Calculated properties

ScAl2N3 [Cm]
functional: PET-OMat-S (machine-learned potential)
conventional cell volume: 285.5 Å³
number of formula units Z: 4

CoY₂Ge₆ [No. 225]
functional: DFT (r2SCAN)
conventional cell volume: 670.7 Å³
number of formula units Z: 4

CuPt₄Ni₄ [No. 139]
functional: DFT (r2SCAN)
conventional cell volume: 235.4 Å³
number of formula units Z: 2
volume per atom: 13.08 Å³

InCd₂LiTeSe₃ [No. 8]
functional: hybrid DFT (HSE06)
conventional cell volume: 467.2 Å³
number of atoms in the cell: 16
volume per atom: 29.20 Å³

In6Al3GaP4As6 [Pm]
functional: DFT (PBEsol)
conventional cell volume: 497.5 Å³
number of atoms in the cell: 20
volume per atom: 24.88 Å³

In₂S₂Te [No. 139]
functional: PET-MAD-S 1.6 (machine-learned potential)
conventional cell volume (Z = 2): 242.3 Å³

CrBa₂SbO₆ [No. 225]
functional: HISS
conventional cell volume: 512.7 Å³
number of formula units Z: 4

Si₂GeO₆ [No. 5]
functional: MACE-MPA-0 (machine-learned potential)
conventional cell volume: 244.8 Å³
number of atoms in the cell: 18
volume per atom: 13.60 Å³